{"compound": "RuRh2Pt2", "space_group": "Immm, No. 71", "method": "DFT-r2SCAN", "bulk modulus B0 [GPa]": 289}
{"compound": "Ba4YPt3O12", "space_group": "C2/m, No. 12", "system": "(20-1) surface plane, outermost layer Ba, subsurface 3 O", "method": "DFT-r2SCAN", "electron work function [eV]": 3.92}
{"compound": "BaNdGaO4", "space_group": "P2_12_12_1, No. 19", "system": "K-for-Ba substitution (K_Ba)", "method": "r²SCAN with HSE06 band edges", "remark": "4f levels left out", "(0/-1) defect level above the top of the valence band [eV]": 0.91, "(0/-1) defect level below the bottom of the conduction band [eV]": 4.57}
{"compound": "K2TlCeSe4", "space_group": "P2/m, No. 10", "method": "r²SCAN+rVV10", "Ce 4f orbital occupancy per atom": 1.1, "Ce 4f-band center vs. EF (occupied states) [eV]": -0.54, "Se 4p orbital occupancy per atom": 4.7, "Se 4p-band center vs. EF (occupied states) [eV]": -2.15}
{"compound": "LaY(AsO4)2", "space_group": "I-4, No. 82", "method": "DFT-HSE06", "calculated direct gap Eg^dir [eV]": 6.12, "calculated band gap including spin-orbit coupling [eV]": 6.11}
{"compound": "Ga2AlNSb2", "space_group": "P3m1, No. 156", "method": "BEEF-vdW", "heat of formation [eV atom⁻¹]": 0.15}
{"compound": "AuGeSiP3", "space_group": "Cm, No. 8", "method": "DFT-r2SCAN", "interband ε2 at 3 eV": 19, "interband ε2 at 5 eV": 10}
{"compound": "LaZnGa3", "space_group": "P-1, No. 2", "system": "neutral Zn-site vacancy (V_Zn), supercell size: 30 atoms, reference: pure elements", "method": "r²SCAN+SOC", "remark": "doubtful: it includes the strain energy of another functional's geometry", "E_form [eV]": 0.44}
{"compound": "CuMg14AlO16", "space_group": "Pmmm", "method": "the study of doping limits (r²SCAN, against HSE06's band edges)", "upper limit of the Fermi level under n-type doping, measured down from the CBM [eV]": 3.66, "p-type doping limit above the VBM [eV]": 0.24, "minimum of the electron and hole doping limits [eV]": 0.24}
{"compound": "TaNb14Ir", "space_group": "Cmmm", "method": "DFT-r2SCAN", "unscreened Drude plasma frequency ħω_p [eV]": 6.04, "lowest bare plasma energy over all polarisations [eV]": 5.20, "lowest plasmon excitation energy [eV]": 11.19, "localised surface plasmon Q factor (−ε1/ε2) for 633 nm light": 0.31, "fraction of incident sunlight absorbed by an opaque specimen [%]": 31, "T_lum (film thickness 10 nm) [%]": 19}
{"compound": "Ge2TeS", "space_group": "P2_1/m, No. 11", "method": "DFT-r2SCAN", "principal EFG component Vzz at the Te site [×10²¹ V/m²]": 1.03, "quadrupole asymmetry parameter for tellurium": 0.15, "principal EFG component Vzz at the S site [×10²¹ V/m²]": -3.45, "quadrupole asymmetry parameter for sulfur": 0.86, "S quadrupolar coupling constant CQ (absolute value) [MHz]": 5.79, "highest-frequency S NQR line [MHz]": 3.23}
{"compound": "Mn2Co2Ir2AlSi", "space_group": "P-4m2, No. 115", "method": "r²SCAN + spin-orbit coupling", "orbital moment of Al for c-axis magnetisation [μB]": 0.002, "orbital moment of Si for c-axis magnetisation [μB]": 0.003}